Computed values

Task: estimate the r2SCAN+rVV10 result for La3RuSb (space group Pnma).
Answer: Sb quadrupolar coupling magnitude 17.5 MHz and position of the highest-frequency peak in the antimony NQR spectrum 5.10 MHz

Q: What does r2SCAN+rVV10 give for Tl2HgSiS4 (space group I-42m)?
A: The S quadrupolar coupling magnitude is 14.1 MHz and the position of the highest-frequency peak in the sulfur NQR spectrum is 8.03 MHz.

Task: estimate the r²SCAN result for Cu6Au12Ge (space group R-3).
Answer: Ge quadrupolar coupling magnitude 7.39 MHz and position of the highest-frequency peak in the germanium NQR spectrum 1.23 MHz

Q: What does r2SCAN+rVV10 give for Tl2SnGeBr6 (space group P21/c)?
A: The Ge quadrupolar coupling magnitude is 1.43 MHz and the position of the highest-frequency peak in the germanium NQR spectrum is 0.228 MHz.

Task: estimate the r²SCAN result for La2ScZrAs4 (space group P2/m).
Answer: Zr quadrupolar coupling magnitude 5.31 MHz and position of the highest-frequency peak in the zirconium NQR spectrum 1.55 MHz

Task: estimate the r²SCAN result for GdCuSnSe3 (space group Cmcm).
Answer: Cu quadrupolar coupling magnitude 4.98 MHz, position of the highest-frequency peak in the copper NQR spectrum 2.49 MHz, electric field gradient V_zz at Sn -3.94 ×10²¹ V/m² and EFG asymmetry (Sn) 0.09

Q: What does r²SCAN give for ScCuB (space group Cmcm)?
A: The Cu quadrupolar coupling magnitude is 12.4 MHz, the position of the highest-frequency peak in the copper NQR spectrum is 6.28 MHz, the electric field gradient V_zz at B is -0.58 ×10²¹ V/m², the EFG asymmetry (B) is 0.36, the B quadrupolar coupling magnitude is 0.566 MHz and the position of the highest-frequency peak in the boron NQR spectrum is 0.289 MHz.

Q: What does r²SCAN give for Hf2Co2Ir2GaAl (space group P-4m2)?
A: The Ga quadrupolar coupling magnitude is 0.273 MHz, the position of the highest-frequency peak in the gallium NQR spectrum is 0.136 MHz and the electric field gradient V_zz at Al is -0.03 ×10²¹ V/m².

Task: estimate the r2SCAN+U result for Ca2CrTaO6 (space group P21/m).
Answer: Ta quadrupolar coupling magnitude 1202 MHz and position of the highest-frequency peak in the tantalum NQR spectrum 257 MHz

Q: What does r²SCAN give for Be2Cm2GeO7 (space group P-421m)?
A: The Ge quadrupolar coupling magnitude is 6.87 MHz and the position of the highest-frequency peak in the germanium NQR spectrum is 1.15 MHz.

Q: What does r2SCAN+rVV10 give for ZnAu2I4 (space group I-42m)?
A: The I quadrupolar coupling magnitude is 463 MHz and the position of the highest-frequency peak in the iodine NQR spectrum is 137 MHz.

Task: estimate the r²SCAN result for Ca2Rh5GaB2 (space group P4/mbm).
Answer: Ga quadrupolar coupling magnitude 22.7 MHz, position of the highest-frequency peak in the gallium NQR spectrum 11.4 MHz, electric field gradient V_zz at B -0.20 ×10²¹ V/m², EFG asymmetry (B) 0.82, B quadrupolar coupling magnitude 0.193 MHz and position of the highest-frequency peak in the boron NQR spectrum 0.107 MHz

Q: What does r2SCAN+rVV10 give for NbSI (space group F-43m)?
A: The S quadrupolar coupling magnitude is 3.15 MHz, the position of the highest-frequency peak in the sulfur NQR spectrum is 1.62 MHz, the electric field gradient V_zz at I is -16.8 ×10²¹ V/m², the EFG asymmetry (I) is 0.05, the I quadrupolar coupling magnitude is 280 MHz and the position of the highest-frequency peak in the iodine NQR spectrum is 83.9 MHz.

Task: estimate the r2SCAN+U result for MnOF2 (space group P21/c).
Answer: O quadrupolar coupling magnitude 11.2 MHz and position of the highest-frequency peak in the oxygen NQR spectrum 3.28 MHz

Q: What does r²SCAN give for HfZrPd2 (space group P4/mmm)?
A: The Zr quadrupolar coupling magnitude is 0.643 MHz, the position of the highest-frequency peak in the zirconium NQR spectrum is 0.193 MHz, the electric field gradient V_zz at Pd is 0.65 ×10²¹ V/m², the EFG asymmetry (Pd) is 0.57, the Pd quadrupolar coupling magnitude is 10.3 MHz and the position of the highest-frequency peak in the palladium NQR spectrum is 2.93 MHz.

Task: estimate the r²SCAN result for ZrNb2Al2 (space group P4/mbm).
Answer: Nb quadrupolar coupling magnitude 57.3 MHz, position of the highest-frequency peak in the niobium NQR spectrum 9.45 MHz, electric field gradient V_zz at Al 0.94 ×10²¹ V/m², EFG asymmetry (Al) 0.23, Al quadrupolar coupling magnitude 3.32 MHz and position of the highest-frequency peak in the aluminum NQR spectrum 0.985 MHz